DFT results

At the DFT (r2SCAN) level, SrMnN2 (Cmce) shows a computed band gap of 0.19 eV.
Experimentally, SnO2 (phase not stated) has a band gap of 3.5 eV (approximate value, undoped n-type). At the hybrid DFT (HSE06) level, pyrite-type SnO2 shows a computed band gap of 2.53 eV.
At the hybrid DFT (HSE06) level, sarcopside-type Co3(PO4)2 (P21/c) shows a computed band gap of 4.49 eV.
At the hybrid DFT (HSE06) level, a random alloy of Y0.25Sc0.75VO4 (I41/a) shows a computed band gap of 4.06 eV.
At the hybrid DFT (HSE06) level, Fe2CrO4 (P41) shows a computed band gap of 1.75 eV.
At the evGW0@r2SCAN level, InGa2P2As (I-4m2) (at 1.5 GPa) shows a computed band gap of 1.85 eV.
According to DFT (r2SCAN), tetragonal WSrO4 has a computed band gap of 4.97 eV.
At the HSE12+SOC level, a (100) film of MgScHf (about 8 Å thick, with Zn for the outermost Mg) shows a computed band gap of 0.00 eV.